At the r²SCAN level, fergusonite YNbO$_{4}$ shows a unit cell volume (24 atoms) of 295.4 Å³.
According to r²SCAN, Pt$_{5}$Al (P4/mmm) has a unit cell volume (6 atoms) of 89.59 Å³.
According to HSE06, PbO (Fm-3m) has a unit cell volume (8 atoms) of 141.1 Å³.
According to r2SCANh, Na2IrO3 (C2/m) has a unit cell volume of 267.1 Å³, a number of atoms in the cell of 24 and a volume per atom of 11.13 Å³.